{"compound": "C₁₆H₁₆N₆", "space_group": "P2₁/c, #14", "method": "r²SCAN+rVV10", "density-of-states mass of conduction electrons [m_e]": 4.2, "CB effective density of states at 300 K [cm^-3]": 2.1e+20, "energy distance from the lowest conduction band to the next [eV]": 0.00, "hole effective mass mh* [m_e]": 4.0, "mdh* [m_e]": 7.4, "Nv at 300 K [cm^-3]": 5e+20}